Ce2OSBr2 (space group Pmc21) by r²SCAN+rVV10 -> formation energy -2.7 eV/atom
Mn3TeO6 (space group R-3) by r²SCAN+U -> largest spin moment within a sphere 4.19 μB
KIn4I5 (space group I4/m) by hybrid DFT (HSE06) -> calculated least direct gap 2.06 eV, calculated band gap with spin-orbit coupling 2.00 eV, calculated least direct gap with spin-orbit coupling 2.00 eV
MnFeB (space group P4/mbm), periodic 1/1 multilayer by PET-OMat-S (machine-learned potential) -> formation energy -0.3 eV/atom
Na2ZrSe3 (space group C2/m) by DFT (r2SCAN) -> electron Frohlich coupling 1.87, electron polaron binding 56 meV, electron polaron mass 1.0 m_e, hole Frohlich coupling 1.82, hole polaron binding 54 meV, hole polaron mass 0.85 m_e
VSb4O12 (space group P1) by r²SCAN+U shifted to the HSE06 gap -> refractive index at 589 nm (at 12° from c) 2.08, refractive index at 589 nm (at 45° from b) 2.10, refractive index at 589 nm (at 42° from a) 2.18
K2PdH4 (space group I4/mmm), holes by r²SCAN + SOC (remark: The holes are so heavy that they may hop rather than move in bands, which the calculation assumes) -> Seebeck coefficient at 900 K (doping 1e+18 per cm³) 849 μV/K, Seebeck coefficient at 900 K (doping 1e+19 per cm³) 650 μV/K, Seebeck coefficient at 900 K (doping 1e+20 per cm³) 452 μV/K, Seebeck coefficient at 900 K (doping 1e+21 per cm³) 250 μV/K
RuSi2O7 (space group I4/m) by r²SCAN+rVV10 -> formation energy -2.0 eV/atom
KLi2Ga2Ge2 (space group R-3m) by DFT (r2SCAN) -> field gradient's asymmetry (Ga) 0.00, quadrupole coupling size (Ga) 27.0 MHz, highest NQR line (Ga) 13.5 MHz, field gradient Vzz (Ge) -4.15 ×10²¹ V/m², field gradient's asymmetry (Ge) 0.00, quadrupole coupling size (Ge) 19.7 MHz
cubic antiperovskite Ca3GeO (space group Pm-3m), (100) surface, ending in half a plane of Ca2O over CaGe by DFT (r2SCAN) (remark: The ionisation energy lies outside the usual range, so it may be wrong) -> tensile surface stress averaged over directions 0.7 N/m
Na5AsO4Te (space group P4/nmm) by DFT (r2SCAN) -> formation energy -1.6 eV/atom
ordered CrSe1.5S0.5 (space group Pm), double counting: fixed, kelvin: 600 by PBEsol+DMFT at 600 K with a fixed double counting, paramagnetic -> paramagnet's gap by DMFT 0.0 eV, lasting local moment by DMFT 2.70 μB, instantaneous local moment by DMFT 3.06 μB